DFT results

formula, symmetry, theory, strongest infrared line wavenumber [cm-1], infrared intensity IIR of the strongest IR-active phonon [km/mol], total infrared absorption intensity [km/mol], highest polar LO phonon frequency [cm-1]
NiCr2TiO6, "R3, No. 146", r2SCAN+U and HSE06, 461, 2152, 9933, 755
Rb2NaMoF6, Fm-3m, r2SCAN+U and HSE06, 473, 1171, 1790, 537
CaFe4(PO4)4, "P1, No. 1", r2SCAN+U and HSE06, 1012, 2634, 19447, 1204
beta-ruthenium tetraphosphide, "P-1, No. 2", DFT-r2SCAN, 288, 464, 1397, 519
dicalcium magnesium disilicate (Ca2MgSi2O7), "P21/c, No. 14", DFT-r2SCAN, 922, 619, 7506, 1064
Ba3SiS5, I4/mcm, r2SCAN+rVV10 and r2SCAN, 527, 1043, 3751, 576
Cu2HgO4, "I41/amd, No. 141", DFT-r2SCAN, 594, 2305, 3173, 671
Ba2Mg2CuP3, "P63/mmc, No. 194", DFT-r2SCAN, 303, 1515, 3811, 368
beta-NaFeO2-type lithium selenogallate, -, DFT-r2SCAN, 236, 135, 1009, 368
CuNbF6, "R-3, No. 148", DFT-r2SCAN, 555, 1708, 3289, 626
SbO2F, C2/c, DFT-r2SCAN, 802, 620, 2448, 905
La3Gd5O12, "I212121, No. 24", r2SCAN and HSE06, 320, 2555, 17247, 583
MgTiIrGa, "F-43m, No. 216", DFT-r2SCAN, 154, 1151, 1589, 342
ZnNiSi2O6, "C2/c, No. 15", r2SCAN+U and HSE06, 892, 1385, 6872, 1129
BaNd2BeO5, "P21/c, No. 14", DFT-r2SCAN, 252, 943, 7505, 840
In2AlP3, "I-4m2, No. 119", DFT-r2SCAN, 402, 902, 2603, 434
FeNbMoO6, P42nm, r2SCAN+U and HSE06, 493, 4282, 17364, 829